First-principles data

crystal  symmetry  functional  result
CoNbSi  P4/nmm  r2SCAN  Fermi-level DOS projected onto Nb 4d orbitals (per eV per Nb atom) 0.67; Fermi-level DOS projected onto Co 3d orbitals (per eV per Co atom) 0.44; Fermi-level DOS projected onto Si 3p orbitals (per eV per Si atom) 0.061
FeMnNbHf  P4mm  r2SCAN  Fermi-level DOS projected onto Hf 5d orbitals (per eV per Hf atom) 0.18; Fermi-level DOS projected onto Nb 4d orbitals (per eV per Nb atom) 0.19; Fermi-level DOS projected onto Mn 3d orbitals (per eV per Mn atom) 0.21; Fermi-level DOS projected onto Fe 3d orbitals (per eV per Fe atom) 0.27
Mg2CuGa  P21/m  r2SCAN  Fermi-level DOS projected onto Cu 3d orbitals (per eV per Cu atom) 0.065; Fermi-level DOS projected onto Ga 4s orbitals (per eV per Ga atom) 0.056; Fermi-level DOS projected onto Ga 4p orbitals (per eV per Ga atom) 0.51
LaYbSe3  Cmcm  r2SCAN+rVV10  Fermi-level DOS projected onto La 5d orbitals (per eV per La atom) 0.014; Fermi-level DOS projected onto La 4f orbitals (per eV per La atom) 0.013; Fermi-level DOS projected onto Yb 5d orbitals (per eV per Yb atom) 0.017; Fermi-level DOS projected onto Yb 4f orbitals (per eV per Yb atom) 1.11; Fermi-level DOS projected onto Se 4p orbitals (per eV per Se atom) 0.10
MoIn2BiO8  Cmmm  r2SCAN  Fermi-level DOS projected onto Bi 6s orbitals (per eV per Bi atom) 0.27; Fermi-level DOS projected onto Bi 6p orbitals (per eV per Bi atom) 0.024; Fermi-level DOS projected onto In 5s orbitals (per eV per In atom) 0.004; Fermi-level DOS projected onto In 5p orbitals (per eV per In atom) 0.009; Fermi-level DOS projected onto Mo 4d orbitals (per eV per Mo atom) 0.28; Fermi-level DOS projected onto O 2p orbitals (per eV per O atom) 0.10
Al5PdRh4  P4/mmm  r2SCAN  Fermi-level DOS projected onto Rh 4d orbitals (per eV per Rh atom) 0.29; Fermi-level DOS projected onto Pd 4d orbitals (per eV per Pd atom) 0.23; Fermi-level DOS projected onto Al 3p orbitals (per eV per Al atom) 0.14
Sn2Ni4Sm  I4/mcm  r2SCAN  Fermi-level DOS projected onto Sm 5d orbitals (per eV per Sm atom) 0.70; Fermi-level DOS projected onto Ni 3d orbitals (per eV per Ni atom) 0.57; Fermi-level DOS projected onto Sn 5s orbitals (per eV per Sn atom) 0.036; Fermi-level DOS projected onto Sn 5p orbitals (per eV per Sn atom) 0.35
AuCu2Ca5  I4/mcm  r2SCAN  Fermi-level DOS projected onto Ca 3d orbitals (per eV per Ca atom) 0.46; Fermi-level DOS projected onto Cu 3d orbitals (per eV per Cu atom) 0.049; Fermi-level DOS projected onto Au 5d orbitals (per eV per Au atom) 0.037
InCu2La2  Cmmm  r2SCAN  Fermi-level DOS projected onto La 5d orbitals (per eV per La atom) 1.07; Fermi-level DOS projected onto La 4f orbitals (per eV per La atom) 0.13; Fermi-level DOS projected onto Cu 3d orbitals (per eV per Cu atom) 0.068; Fermi-level DOS projected onto In 5s orbitals (per eV per In atom) 0.045; Fermi-level DOS projected onto In 5p orbitals (per eV per In atom) 0.68
AgPd2  C2/m  r2SCAN  Fermi-level DOS projected onto Pd 4d orbitals (per eV per Pd atom) 1.24; Fermi-level DOS projected onto Ag 4d orbitals (per eV per Ag atom) 0.087
RhSi4P4  P1  r2SCAN  Fermi-level DOS projected onto Rh 4d orbitals (per eV per Rh atom) 0.69; Fermi-level DOS projected onto Si 3p orbitals (per eV per Si atom) 0.23; Fermi-level DOS projected onto P 3p orbitals (per eV per P atom) 0.17
Al3Fe14Dy2  R-3m  r2SCAN  Fermi-level DOS projected onto Dy 5d orbitals (per eV per Dy atom) 0.67; Fermi-level DOS projected onto Fe 3d orbitals (per eV per Fe atom) 0.85; Fermi-level DOS projected onto Al 3p orbitals (per eV per Al atom) 0.31
Sn6AsSe3S2  C2/m  r2SCAN+rVV10  Fermi-level DOS projected onto Sn 5s orbitals (per eV per Sn atom) 0.14; Fermi-level DOS projected onto Sn 5p orbitals (per eV per Sn atom) 0.14; Fermi-level DOS projected onto As 4s orbitals (per eV per As atom) 0.022; Fermi-level DOS projected onto As 4p orbitals (per eV per As atom) 0.44; Fermi-level DOS projected onto Se 4p orbitals (per eV per Se atom) 0.24; Fermi-level DOS projected onto S 3p orbitals (per eV per S atom) 0.17
Ti3As2  Pnma  r2SCAN  Fermi-level DOS projected onto Ti 3d orbitals (per eV per Ti atom) 0.73; Fermi-level DOS projected onto As 4s orbitals (per eV per As atom) 0.006; Fermi-level DOS projected onto As 4p orbitals (per eV per As atom) 0.051
Hf6CP2  P2_1/c  r2SCAN  Fermi-level DOS projected onto Hf 5d orbitals (per eV per Hf atom) 0.66; Fermi-level DOS projected onto C 2p orbitals (per eV per C atom) 0.087; Fermi-level DOS projected onto P 3p orbitals (per eV per P atom) 0.075
Pt3LaAs  P4/nmm  r2SCAN  Fermi-level DOS projected onto La 5d orbitals (per eV per La atom) 0.40; Fermi-level DOS projected onto La 4f orbitals (per eV per La atom) 0.061; Fermi-level DOS projected onto Pt 5d orbitals (per eV per Pt atom) 0.23; Fermi-level DOS projected onto As 4s orbitals (per eV per As atom) 0.033; Fermi-level DOS projected onto As 4p orbitals (per eV per As atom) 0.24